{"compound": "Y3Ni7Si4", "space_group": "C2/m", "method": "r2SCAN meta-GGA", "interband ε2 (0.5 eV)": 87, "interband ε2 (0.75 eV)": 50, "interband ε2 (1 eV)": 29, "interband ε2 (1.25 eV)": 25, "interband ε2 (1.5 eV)": 27, "interband ε2 (2 eV)": 20}
{"compound": "intermetallic Pd2Ag5Au5", "space_group": "#12", "method": "r2SCAN meta-GGA", "states at the Fermi level per eV per atom of its element (Pd 4d)": 0.26, "states at the Fermi level per eV per atom of its element (Ag 4d)": 0.047, "states at the Fermi level per eV per atom of its element (Au 5d)": 0.068}
{"compound": "lithium lead plutonium chloride (Li2PbPuCl8)", "space_group": "#2", "method": "r2SCAN+U", "volume [Å³ per atom]": 29}
{"compound": "cobalt rhenium arsenide (CoReAs2)", "space_group": "#194", "method": "HSE06 hybrid DFT", "elastic constant C33 [GPa]": 294.1, "elastic constant C44 [GPa]": 151.7, "Poisson's ratio (Hill average)": 0.350}